r2SCAN predicts that a (101̄0)-oriented surface of erbium copper germanide (ErCuGe) [No. 186] (CuGe termination above 2 Er) has a work function of 4.53 eV.